{"formula": "KSr3Zn2", "sg": "P4mm", "xc": "BEEF-vdW", "conventional cell volume (Z = 1) [Å³]": 246.0}
{"formula": "SnGeTe2", "sg": "Imma", "xc": "DFT (PBE)", "volume of the conventional unit cell [Å³]": 955.9, "number of formula units Z": 8}
{"formula": "InSbS2", "sg": "Cm", "xc": "DFT (LDA)", "unit cell volume (8 atoms) [Å³]": 191.0}
{"formula": "In2Sb2S3Se3", "sg": "R3m", "xc": "DFT (LDA)", "conventional cell volume (hexagonal axes) [Å³]": 704.1, "number of atoms in the cell": 30, "volume per atom [Å³]": 23.47}
{"formula": "Ti2Te3Se", "sg": "Pm", "xc": "r2SCAN+rVV10", "unit-cell volume [Å³]": 157.4, "number of atoms in the cell": 6}
{"formula": "Ni2Rh4Hg7Pb5", "sg": "Cm", "xc": "r2SCAN+rVV10", "unit cell volume [Å³]": 738.0, "number of formula units Z": 2}
{"formula": "CsSnBrI2 perovskite", "sg": "P4/mmm", "xc": "DFT (r2SCAN)", "conventional cell volume [Å³]": 227.3, "number of atoms in the cell": 5, "volume per atom [Å³]": 45.47}
{"formula": "BaLi2GeS4", "sg": "I-4", "xc": "DFT (PBEsol)", "unit cell volume [Å³]": 402.6, "number of atoms in the cell": 16, "volume per atom [Å³]": 25.16}
{"formula": "SrGaSn", "sg": "P6_3/mmc", "xc": "MACE-MPA-0 (machine-learned potential)", "volume of the unit cell [Å³]": 341.3, "number of formula units Z": 4}
{"formula": "cubic perovskite CsCdCl3", "xc": "BEEF-vdW", "unit cell volume [Å³]": 156.0, "number of atoms in the cell": 5}
{"formula": "Tl2SeS", "sg": "P4/mbm", "xc": "HSE06+D3", "cell volume [Å³]": 414.6, "number of formula units Z": 4}
{"formula": "WHfTaC3", "sg": "Imm2", "xc": "DFT (PBEsol)", "unit cell volume (Z = 2) [Å³]": 132.3, "volume per atom [Å³]": 11.02}